Simulation summary

* FeSi-type PdAl, [110]–[001] shear strain: +0.75%: MACE-MPA-0 (machine-learned potential) lowest optical phonon at the zone centre (negative if imaginary) 103.9 cm⁻¹
* cubic LaAu<sub>4</sub>Pd (F-43m): DFT-PBEsol lowest optical phonon at the zone centre (negative if imaginary) 41.89 cm⁻¹, electron-phonon coupling constant λ 0.593, electrons' mean free path at 300 K 4.366 nm